Computed values

Ge3Se2S (No. 12) | HSE06+SOC | ratio of electrical conductivity to relaxation time at 300 K without doping: 0.040 ×10¹⁸ per Ω m s | ratio of electrical conductivity to relaxation time at 600 K without doping: 0.72 ×10¹⁸ per Ω m s | ratio of electrical conductivity to relaxation time at 900 K without doping: 2.6 ×10¹⁸ per Ω m s
La2MgIn2 (No. 12) | DFT (r2SCAN) | La 5d PDOS at E_F (states/eV/La atom): 0.74 | La 4f PDOS at E_F (states/eV/La atom): 0.065 | In 5s PDOS at E_F (states/eV/In atom): 0.016 | In 5p PDOS at E_F (states/eV/In atom): 0.46
Ag2MgSnTe4 (No. 82), temperature: 900, carriers: electrons, doping: 19 | phonons at Γ and the response to a field (r2SCAN+rVV10) | static dielectric constant used in AMSET: 11.3 | ħω_po: 21 meV
Fr2LiCeBr6 (No. 225) | r2SCAN+U | mean vibrational wavenumber of the Fr sublattice: 33 cm⁻¹ | mean vibrational wavenumber of the Li sublattice: 184 cm⁻¹ | mean vibrational wavenumber of the Ce sublattice: 114 cm⁻¹ | mean vibrational wavenumber of the Br sublattice: 80 cm⁻¹
Mg2PtGa3 (No. 194) | DFT (r2SCAN) | enthalpy of formation: -0.47 eV atom⁻¹
InCrCl6 (C2) | r2SCAN+U+rVV10 | Pugh's ratio B/G: 1.79 | longitudinal sound velocity: 3.28 km s⁻¹ | shear-wave speed c_s: 1.86 km s⁻¹ | mean sound velocity v_m: 2.06 km s⁻¹ | θ_Debye: 212 K | minimum phonon thermal conductivity: 0.46 W/(m·K)
IrPtGe6S2 (No. 2) | DFT (r2SCAN) | per-atom electron population of the occupied Ge(4p) states: 2.4 | occupied Ge 4p band center relative to the Fermi level: -3.75 eV | per-atom electron population of the occupied S(3p) states: 4.4 | occupied S 3p band center relative to the Fermi level: -4.24 eV
AgSbAsO6 (No. 15) | DFT (r2SCAN) | V_zz at the As nucleus: 4.41 ×10²¹ V/m² | quadrupole asymmetry parameter for arsenic: 0.13 | As quadrupolar coupling magnitude: 33.2 MHz | frequency of the uppermost As NQR line: 16.6 MHz
Ta3Mo3Sb2 (No. 155) | DFT (r2SCAN) | enthalpy of formation: -0.10 eV atom⁻¹
Ba2CaPd3O6 (No. 69), N substitutional on O (N_O), 16m site at (0, 0.12, 0.19) | r2SCAN with HSE06 band edges | (0/-1) CTL above the VBM: 1.47 eV | (0/-1) CTL below the CBM: 1.59 eV
K2Ca2SbAs (No. 99) | hybrid DFT (HSE06) | calculated E_g: 2.20 eV
CdHg2SeTe2 (No. 8) | hybrid DFT (HSE06) | calculated width of the largest electronic gap close to E_F: 0.503 eV | calculated HOMO-LUMO gap: 0.503 eV
ZrAuIn (No. 187) | DFT (PBEsol) (remark: doubtful: the cell's symmetry or starting geometry may have kept it from a lower structure) | average DOS within approximately ±0.4 eV of the Fermi level: 0.601 states/eV per atom | frequency of the highest optical mode at Γ in the computed cell: 205.5 cm⁻¹
Mg2Rh2IrZn5 (No. 127) | DFT (r2SCAN) | enthalpy of formation: -0.34 eV atom⁻¹
Sr2La2CoTe2O12 (No. 148) | DFT (PBEsol) (remark: doubtful: two programs disagree under PBEsol) | maximum site-projected spin moment: 2.495 μB
CaAgBi (P63mc) | DFT (r2SCAN) | enthalpy of formation: -0.65 eV atom⁻¹
AgBiTeO6 (P-31c) | DFT (r2SCAN) | V_zz at the Te nucleus: 4.54 ×10²¹ V/m² | quadrupole asymmetry parameter for tellurium: 0.00 | V_zz at the O nucleus: -12.1 ×10²¹ V/m² | quadrupole asymmetry parameter for oxygen: 0.74 | O quadrupolar coupling magnitude: 7.50 MHz | frequency of the uppermost O NQR line: 2.07 MHz
WGeSi2O8 (P3) | r2SCAN+rVV10 (remark: doubtful: it includes the strain energy of another functional's geometry) | enthalpy of formation: -2.15 eV atom⁻¹
Sc8MnAl2 (Immm) | DFT (r2SCAN) | site-resolved magnetic moment (Mn): -3.15 μB | site-resolved magnetic moment (Al): -0.07 μB
Ca3USc2As6 (C2/m) | DFT (r2SCAN) | per-atom electron population of the occupied As(4p) states: 4.2 | DOS-weighted average of E − E_VBM over occupied As 4p states: -1.51 eV
TiTa3Cr8 (No. 160) | DFT (r2SCAN) | DOS at E_F: 0.64 per eV per atom
Cu3Mg2SbO6 (No. 167), hole-type charge carriers | HSE06+SOC | thermopower at 600 K for a doping level of 1e+18 cm⁻³: 831 μV/K | thermopower at 600 K for a doping level of 1e+19 cm⁻³: 633 μV/K | thermopower at 600 K for a doping level of 1e+20 cm⁻³: 436 μV/K | thermopower at 600 K for a doping level of 1e+21 cm⁻³: 245 μV/K
Sc2ZrTiO (No. 123) | DFT (r2SCAN) | net magnetization: 0.00 μB per atom
Ca3P14 (No. 14) | DFT (r2SCAN) | calculated E_g: 1.66 eV
V2W2CN3 (No. 42), P substitutional on N (P_N) (next to 4 V and 2 W), on 1 of 9 sublattice sites | DFT (LDA) (remark: doubtful: it includes the strain energy of another functional's geometry) | substitution energy: 3.39 eV
ZnRuTeO6 (No. 102) | DFT (r2SCAN) | formation energy relative to the convex hull: 0.0 meV/atom | cohesive energy E_c: 4.25 eV atom⁻¹ | crystal density: 6.59 g/cm³ | spin-orbit-corrected formation energy per atom: -1.230 eV atom⁻¹
TaW3Se8 (No. 25), -1.6% biaxial strain parallel to (010) | rev-vdW-DF2 | energy difference ΔE with respect to the unstrained lattice: 7.502 meV/atom | mean biaxial stress (tension positive): -3.664 GPa
AgGaSeS (No. 9) | AMSET without the carriers' screening of phonons (r2SCAN's bands fitted to HSE06's, with spin-orbit coupling) | POP share of the total electron scattering rate at 600 K (pure crystal): 91 % | n-type power factor anisotropy at 600 K (AMSET, best-axis peak over worst-axis value at the same doping): 1.1 | (S²σ)_max along the best-performing axis (n-type, T = 600 K, AMSET): 4.8 μW/(cm K²) | electron conductivity σ_n at 600 K (10¹⁹ electrons/cm³, AMSET): 154 S/cm | electron drift mobility μ computed using AMSET at a carrier density of 10¹⁹ cm⁻³ and 600 K: 96 cm²/Vs
ZrTiS4 (P-3m1) | r2SCAN+rVV10 | formation energy relative to the convex hull: 32 meV/atom | cohesive energy E_c: 5.49 eV atom⁻¹ | crystal density: 3.51 g/cm³
CrAg8 (No. 139) | DFT (r2SCAN) | net magnetization: 0.52 μB per atom
Pd6Sn2As (No. 189) | DFT (r2SCAN) | phonon cutoff energy: 32 meV
zircon-type yttrium phosphate | DFT (r2SCAN) | % change in a per 1% change in cell volume: 0.42 | percent change in lattice parameter c per 1% change in volume: 0.16